Simulation summary

r²SCAN+rVV10 run on trigonal calcium arsenide (space group No. 164) finished: B/G = 2.03, v_l = 4.54 km s⁻¹, shear sound velocity = 2.48 km s⁻¹, Debye-averaged speed of sound = 2.76 km s⁻¹, Θ_D = 271 K, κ_L,min = 0.57 W/m-K
DFT-LDA run on Mg3HgAu2 (space group P4/mmm) finished: ΔH_f = -0.6 eV/atom
r²SCAN+U run on triclinic Cr5Ho13Sb6O42 (space group No. 1) finished: calculated density = 7.91 g cm⁻³, decomposition energy (negative if stable) = -4 meV/atom
DFT (r2SCAN) run on Rb5Cd2Tl11 (space group Amm2) finished: N(E_F) including spin-orbit coupling = 0.23 per eV per atom